C7H5FeNO5 (P2_1/c, #14) by r2SCAN+rVV10 -> energy separation between the spin-up and spin-down valence band maxima 1.37 eV, opposite-spin conduction band edge above the CBM 0.23 eV
C34H24F6MnN4O8 (P-1, #2) by r2SCAN+rVV10 -> energy separation between the spin-up and spin-down valence band maxima 1.39 eV, opposite-spin conduction band edge above the CBM 0.04 eV
Ag3RuF6 (P21/c) by r2SCAN meta-GGA -> energy separation between the spin-up and spin-down valence band maxima 0.34 eV, opposite-spin conduction band edge above the CBM 0.03 eV
RbYbP4O12 (P2_1/c, #14) by r2SCAN meta-GGA -> energy separation between the spin-up and spin-down valence band maxima 0.21 eV, opposite-spin conduction band edge above the CBM 5.11 eV
NaLiNbCl6 (P-31c, #163) by r2SCAN+rVV10 -> energy separation between the spin-up and spin-down valence band maxima 2.49 eV, opposite-spin conduction band edge above the CBM 0.45 eV
Fe10OF19 (P1, #1) by r2SCAN+U -> energy separation between the spin-up and spin-down valence band maxima 0.00 eV, opposite-spin conduction band edge above the CBM 1.60 eV
Yb2Zn(SO4)2(TeO3)2 (P-1, #2) by r2SCAN meta-GGA -> energy separation between the spin-up and spin-down valence band maxima 0.04 eV, opposite-spin conduction band edge above the CBM 3.78 eV
SrCa7Mn5Ti3O22 (P1, #1) by r2SCAN+U -> energy separation between the spin-up and spin-down valence band maxima 0.13 eV, opposite-spin conduction band edge above the CBM 0.50 eV
TlPuWO6 (Imma) by r2SCAN+U -> energy separation between the spin-up and spin-down valence band maxima 0.34 eV, opposite-spin conduction band edge above the CBM 0.63 eV
Tl3Np3ZrS8 (R-3m) by r2SCAN+rVV10 -> energy separation between the spin-up and spin-down valence band maxima 1.47 eV, opposite-spin conduction band edge above the CBM 0.35 eV
K2AmCl6 (P21/c) by r2SCAN+rVV10 -> energy separation between the spin-up and spin-down valence band maxima 0.83 eV, opposite-spin conduction band edge above the CBM 2.25 eV
SrMnTi(PO4)3 (Cc, #9) by r2SCAN+U -> energy separation between the spin-up and spin-down valence band maxima 0.87 eV, opposite-spin conduction band edge above the CBM 0.98 eV
EuV2O6(IO3) (Pbcm, #57) by r2SCAN meta-GGA -> energy separation between the spin-up and spin-down valence band maxima 0.08 eV, opposite-spin conduction band edge above the CBM 2.34 eV
Cs3Tm3PuS8 (R-3m, #166) by r2SCAN+rVV10 -> energy separation between the spin-up and spin-down valence band maxima 0.42 eV, opposite-spin conduction band edge above the CBM 1.15 eV
CaBiCrO5 (P2_1/c, #14) by r2SCAN+U -> energy separation between the spin-up and spin-down valence band maxima 1.80 eV, opposite-spin conduction band edge above the CBM 0.90 eV
Eu2AlH7 (C2/c) by r2SCAN meta-GGA -> energy separation between the spin-up and spin-down valence band maxima 2.72 eV, opposite-spin conduction band edge above the CBM 0.51 eV
FrTcF6 (R-3m, #166) by r2SCAN meta-GGA -> energy separation between the spin-up and spin-down valence band maxima 2.64 eV, opposite-spin conduction band edge above the CBM 0.92 eV
SrCo2(AsO4)2 (R-3, #148) by r2SCAN+U -> energy separation between the spin-up and spin-down valence band maxima 0.26 eV, opposite-spin conduction band edge above the CBM 0.19 eV
FrNiFeF6 (Imma) by r2SCAN+U -> energy separation between the spin-up and spin-down valence band maxima 0.08 eV, opposite-spin conduction band edge above the CBM 2.46 eV
Cs2YPuS4 (P2/m, #10) by r2SCAN+rVV10 -> energy separation between the spin-up and spin-down valence band maxima 1.65 eV, opposite-spin conduction band edge above the CBM 0.41 eV
CuZn11Mo12O48 (P1, #1) by r2SCAN+U -> energy separation between the spin-up and spin-down valence band maxima 0.02 eV, opposite-spin conduction band edge above the CBM 1.47 eV
AcFeSbO6 (P-31c, #163) by r2SCAN+U -> energy separation between the spin-up and spin-down valence band maxima 0.94 eV, opposite-spin conduction band edge above the CBM 1.50 eV
Cs3Ce2PuTe6 (C2/m, #12) by r2SCAN+rVV10 -> energy separation between the spin-up and spin-down valence band maxima 0.83 eV, opposite-spin conduction band edge above the CBM 0.77 eV
CsEuBi (P4/nmm, #129) by r2SCAN+rVV10 -> energy separation between the spin-up and spin-down valence band maxima 0.96 eV, opposite-spin conduction band edge above the CBM 0.03 eV